Simulation summary

C8H5ClN4 [P-1], at 1.5 GPa
functional: r2SCAN+D3(BJ)
largest N–ligand distance in the first coordination shell: 1.337 Å
relative volume change: -10.13 %